DFT results

DFT (r2SCAN) predicts that PtRhW (#44) has a W 5d PDOS per atom integrated over occupied states of 4.8, a W 5d-band center vs. EF (occupied states) of -3.20 eV, a Rh 4d PDOS per atom integrated over occupied states of 8.2, a Rh 4d-band center vs. EF (occupied states) of -2.92 eV, a Pt 5d PDOS per atom integrated over occupied states of 8.8 and a Pt 5d-band center vs. EF (occupied states) of -4.17 eV.
DFT (r2SCAN) gives alpha-ThSi2-type LaSi2 (I41/amd) a La 5d PDOS per atom integrated over occupied states of 2.2, a La 5d-band center vs. EF (occupied states) of -2.79 eV, a La 4f PDOS per atom integrated over occupied states of 0.2, a La 4f-band center vs. EF (occupied states) of -1.61 eV, a Si 3p PDOS per atom integrated over occupied states of 2.8 and a Si 3p-band center vs. EF (occupied states) of -3.81 eV.
DFT (r2SCAN) gives Ti3HfSi4 (#6) a Hf 5d PDOS per atom integrated over occupied states of 3.4, a Hf 5d-band center vs. EF (occupied states) of -2.79 eV, a Ti 3d PDOS per atom integrated over occupied states of 3.1, a Ti 3d-band center vs. EF (occupied states) of -1.98 eV, a Si 3p PDOS per atom integrated over occupied states of 3.0 and a Si 3p-band center vs. EF (occupied states) of -4.03 eV.
DFT (r2SCAN) gives Fe5Ta2SiB2 (#127) a B 2p PDOS per atom integrated over occupied states of 2.7 and a B 2p-band center vs. EF (occupied states) of -4.58 eV.
r2SCAN+rVV10 gives La4SbTe2S (#10) a La 5d PDOS per atom integrated over occupied states of 2.1, a La 4f PDOS per atom integrated over occupied states of 0.2, a La 4f-band center vs. EF (occupied states) of -2.11 eV, a Sb 5s PDOS per atom integrated over occupied states of 1.4, a Sb 5s-band center vs. EF (occupied states) of -9.37 eV and a Sb 5p PDOS per atom integrated over occupied states of 3.6.
r2SCAN+U+rVV10 gives Mn2Tl3Cl7 (#139) a Tl 6s PDOS per atom integrated over occupied states of 2.0, a Tl 6s-band center vs. VBM (occupied states) of -3.21 eV, a Tl 6p PDOS per atom integrated over occupied states of 0.7, a Mn 3d PDOS per atom integrated over occupied states of 5.2, a Mn 3d-band center vs. VBM (occupied states) of -2.60 eV and a Cl 3p PDOS per atom integrated over occupied states of 5.6.
r2SCAN+U predicts that Ni5Mg3O8 (#166) has a Ni 3d PDOS per atom integrated over occupied states of 8.2, a Ni 3d-band center vs. VBM (occupied states) of -2.74 eV, an O 2p PDOS per atom integrated over occupied states of 5.4 and an O 2p-band center vs. VBM (occupied states) of -3.03 eV.
DFT (r2SCAN) predicts that La2Ga3Ge (P-6m2) has a Ga 4p PDOS per atom integrated over occupied states of 2.2, a Ga 4p-band center vs. EF (occupied states) of -2.57 eV, a Ge 4s PDOS per atom integrated over occupied states of 1.2, a Ge 4s-band center vs. EF (occupied states) of -9.14 eV, a Ge 4p PDOS per atom integrated over occupied states of 2.8 and a Ge 4p-band center vs. EF (occupied states) of -3.13 eV.